MnRb2H5 in P4/mmm, temp. 300 K by DFT (r2SCAN) => cubic forces at classical thermal displacements percent of harmonic 25
PrSF in P4/nmm, at 300 K by DFT (r2SCAN) => cubic forces at classical thermal displacements percent of harmonic 15, four phonon percent of heat carrying phonons scattering 4, tunnelling percent of conductivity 3
Cr4MnZnS8 in F-43m, temp. 600 K by DFT (r2SCAN) => cubic forces at classical thermal displacements percent of harmonic 23, four phonon percent of heat carrying phonons scattering 9, tunnelling percent of conductivity 4
RuSrN3 in P2/m, temp. 300 K by DFT (r2SCAN) => cubic forces at classical thermal displacements percent of harmonic 18, four phonon percent of heat carrying phonons scattering 8, tunnelling percent of conductivity 5
Pb2NaRbAs2 in P3m1, temp. 300 K by r²SCAN+rVV10 => cubic forces at classical thermal displacements percent of harmonic 21, four phonon percent of heat carrying phonons scattering 17, tunnelling percent of conductivity 5
Al5AgS8 in F-43m, temp. 300 K by DFT (r2SCAN) => cubic forces at classical thermal displacements percent of harmonic 16, four phonon percent of heat carrying phonons scattering 8, tunnelling percent of conductivity 13
2H-AlP, temp. 600 K by DFT (r2SCAN) => cubic forces at classical thermal displacements percent of harmonic 22, four phonon percent of heat carrying phonons scattering 17, tunnelling percent of conductivity 0.00
alpha-MnNaO2, temp. 300 K by r²SCAN+U => cubic forces at classical thermal displacements percent of harmonic 16, four phonon percent of heat carrying phonons scattering 16, tunnelling percent of conductivity 2
SnMnF6 in R-3, temp. 300 K by r²SCAN+U => cubic forces at classical thermal displacements percent of harmonic 20, four phonon percent of heat carrying phonons scattering 19, tunnelling percent of conductivity 10
PtCoF6 in R-3, temp. 300 K by r²SCAN+U => cubic forces at classical thermal displacements percent of harmonic 17, four phonon percent of heat carrying phonons scattering 8, tunnelling percent of conductivity 3
TiMnLa2S6 in P2_1/c, temp. 300 K by DFT (r2SCAN) => cubic forces at classical thermal displacements percent of harmonic 18, four phonon percent of heat carrying phonons scattering 11, tunnelling percent of conductivity 27
WCrF6 in R-3, temp. 600 K by r²SCAN+U => cubic forces at classical thermal displacements percent of harmonic 26, four phonon percent of heat carrying phonons scattering 18, tunnelling percent of conductivity 10
CaSe2 in I4/mcm, temp. 300 K by DFT (r2SCAN) => cubic forces at classical thermal displacements percent of harmonic 19, four phonon percent of heat carrying phonons scattering 7, tunnelling percent of conductivity 4
Ga2BiS4 in P4/nnc, temp. 300 K by DFT (r2SCAN) => cubic forces at classical thermal displacements percent of harmonic 17, four phonon percent of heat carrying phonons scattering 7, tunnelling percent of conductivity 4
V2ZnO4 in I4_1/a, temp. 600 K by r²SCAN+U => cubic forces at classical thermal displacements percent of harmonic 24, four phonon percent of heat carrying phonons scattering 9, tunnelling percent of conductivity 4
GaMn2MgO6 in P1, temp. 300 K by r²SCAN+U => cubic forces at classical thermal displacements percent of harmonic 15, four phonon percent of heat carrying phonons scattering 3, tunnelling percent of conductivity 3